A missing K atom (VK) in K2Pb(OH)6 [R-3, no. 148] was studied in r2SCAN with HSE06 band edges (remark: further charges may be stable), where its zero phonon line (electron capture at charge 0) equals 2.25 eV, its relaxation energy (electron capture at charge 0) equals 1.38 eV, its mean phonon energy (electron capture at charge 0) equals 115 meV and its classical barrier to nonradiative capture (electron capture at charge 0) equals 0.14 eV. Within r2SCAN, the AuCd-type MoIr (101) surface (terminated by Mo over Ir) is found to have a surface energy of 3.22 J/m2.